crystal; space group; system; functional; remark; result; measured
Zn₂CdSSe₂; No. 119; -; mBJ; -; m_e* 0.21 m_e; -
LiGeBO₄; No. 173; -; r²SCAN+rVV10; -; energy above the lowest-energy combination of other phases 105 meV atom⁻¹; -
Al₃ScC₃; No. 194; -; r²SCAN+rVV10; -; calculated minimum direct band gap 1.71 eV; -
Al₂PdLi; No. 225; -; GGA-PBEsol; -; "elastic stiffness coefficient c44 102.9 GPa; Poisson's ratio (Hill) 0.271; longitudinal sound velocity v_l (polycrystalline) 6.250 km s⁻¹; transverse elastic wave velocity in the polycrystal 3.501 km s⁻¹; θ_D from the mean sound velocity 483.3 K"; -
Na3Cu3P2; R-3m; -; r²SCAN; -; ion-clamped dielectric constant 12.30; -
CaLiCl₃; No. 161; -; r²SCAN; -; "crystal density 2.18 g/cm3; energy above the lowest-energy combination of other phases 15 meV atom⁻¹; energy of cohesion 3.97 eV atom⁻¹"; -
L12 Sn₃La; No. 221; -; PBEsol, quasi-harmonic to first order; -; "direction-averaged linear CTE at 300 K from PBEsol 17.3 ppm/K; linear thermal expansivity α averaged from 300 K to 1000 K using the PBEsol functional 17.6 ppm/K; Grüneisen γ (PBEsol, 300 K) 2.08"; linear thermal expansion coefficient = 18.8 10⁻⁶/K (293 K)
RbAgCrO4; P-3m1; -; r²SCAN+rVV10; -; net spin moment 0.00 μB/atom; -
1:2 ordered perovskite Nb₂NiBa₃O₉; -; -; r²SCAN+U; -; formation enthalpy -3.05 eV atom⁻¹; -
YN; No. 225; using the ScN cell parameters; WC; doubtful; electronic density of states near the Fermi level (within about 0.2 eV) 0.048 states/eV per atom; -
Hf₃SSe₅; No. 146; 2D sheet, 2 ML; rSCAN; -; hole eff. mass (directional harmonic avg.) 0.212 m_e; -
Mo₂WS₆; No. 8; 2D sheet, 3 ML; PET-OMAD-S+D3(BJ) (machine-learned potential); -; energy of cleavage 0.93 J m-2; -